Calculated properties

When PbTa3 in I-42m is calculated with vdW-DF2, the unit cell volume (Z = 8) is 706.0 Å³.
We ran optB86b-vdW on 3R-NbS2 in R3m and found that its unit cell volume (hexagonal axes) is 173.7 Å³ and its number of atoms in the cell is 9.